Na₁₁LiAl₄F₂₄ [R-3, no. 148] | r2SCAN | volume of the conventional unit cell (hexagonal axes): 1366 Å³ | number of formula units Z: 3
Tl₂ClI [Amm2, no. 38] | LDA | unit cell volume: 251.7 Å³ | number of formula units Z: 2
Ni₉As [P-1, no. 2] | PBE | unit-cell volume: 111.5 Å³ | number of atoms in the cell: 10
FeScSbO₆ [P4₂nm, no. 102] | PBE | cell volume V: 200.3 Å³ | number of formula units Z: 2
Rb₆ScS₄ [P6₃mc, no. 186] | r²SCAN+rVV10 | unit-cell volume (22 atoms): 763.2 Å³ | volume per atom: 34.69 Å³
ScOCl (scandium oxychloride) [P4/nmm, no. 129] | PET-OMat-S+D3(BJ) (machine-learned potential) (remark: doubtful: it relaxed to a cell whose proportions differ from the given one's by over 8%) | cell volume: 96.17 Å³ | number of atoms in the cell: 6
Zn₃MoN₄ [Pmn2₁, no. 31] | HSE06 | volume of the conventional unit cell (Z = 2): 195.0 Å³
HgCdSi2P4 [I-4] | HSE06 | unit cell volume: 338.7 Å³ | number of formula units Z: 2
Ag₆BiSbSe₆ [R3, no. 146] | PBE | volume of the unit cell (hexagonal axes, Z = 3): 1084 Å³
CuCd [P4/mmm, no. 123] | PBEsol | conventional cell volume (2 atoms): 30.90 Å³
Ca₂Au₃Al₄Ge [P-4m2, no. 115] | r2SCAN | unit cell volume (Z = 1): 201.0 Å³
MoCoNi₂Al₂ [I4/mmm, no. 139] | EAM (force field) | unit cell volume (24 atoms): 331.4 Å³
RuRh₃Al₄ [P4/mmm, no. 123] | HSE06 | conventional cell volume (8 atoms): 104.3 Å³
Cu₂InAlSe₄ [I-4, no. 82] | r2SCAN | volume of the unit cell: 368.2 Å³ | number of atoms in the cell: 16 | volume per atom: 23.01 Å³
BaTiO₃ (barium titanate) [C2/m, no. 12] | SevenNet-0 (machine-learned potential) | unit cell volume (20 atoms): 340.5 Å³ | volume per atom: 17.02 Å³
AgAlS₂ (silver aluminum sulfide) [Fdd2, no. 43] | HSE06 | volume of the conventional unit cell: 683.5 Å³ | number of atoms in the cell: 32 | volume per atom: 21.36 Å³
TiAu₂ [I4/mmm, no. 139] | HSE06+D3 | unit cell volume (Z = 2): 96.30 Å³
cubic perovskite cesium calcium fluoride | PBE+U | unit cell volume: 96.29 Å³ | number of formula units Z: 1 | volume per atom: 19.26 Å³
Li₂EuGeS₄ [I-42m, no. 121] | RPBE | unit cell volume: 349.8 Å³ | number of formula units Z: 2 | volume per atom: 21.86 Å³
Ca2Ga2S5 [P-3m1] | optB88-vdW | volume of the conventional unit cell (Z = 1): 205.8 Å³
ZrCu3S4 [I-42m] | PBEsol | volume of the conventional unit cell (Z = 2): 301.0 Å³
SrMg5P4 [P-3m1] | r2SCAN | volume of the unit cell: 212.2 Å³ | number of formula units Z: 1
InS (indium monosulfide) [F-43m, no. 216] | r2SCAN | cell volume V (Z = 4): 244.0 Å³
orthorhombic perovskite samarium scandate | PBE | unit cell volume: 258.6 Å³ | number of formula units Z: 4
MgZn3S4 [Cm] | r2SCAN | unit-cell volume: 325.5 Å³ | number of formula units Z: 2
LaNb₃O₆ [P6₃22, no. 182] | r2SCAN | volume of the conventional unit cell (Z = 2): 272.8 Å³ | volume per atom: 13.64 Å³
gamma-Ge3N4 [Fd-3m] | rev-vdW-DF2 | unit cell volume (Z = 8): 579.2 Å³ | volume per atom: 10.34 Å³
Al2In3GaN2As4 [Cm] | PET-OMAD-S (machine-learned potential) | volume of the unit cell: 492.4 Å³ | number of atoms in the cell: 24
Cs₄Mg₃Cd₃Te₈ [I222, no. 23] | r²SCAN+rVV10 | conventional cell volume (36 atoms): 1354 Å³
Ag₂Sn₂C₃ [R3m, no. 160] | SevenNet-l3i5 (machine-learned potential) | unit cell volume (hexagonal axes, 21 atoms): 335.3 Å³ | volume per atom: 15.96 Å³
CuAl₂Se₄ [I-42m, no. 121] | r²SCAN+rVV10 | unit cell volume (Z = 2): 320.9 Å³
Cd₂HgSeTe₂ [I-4m2, no. 119] | WC | unit cell volume (Z = 2): 385.3 Å³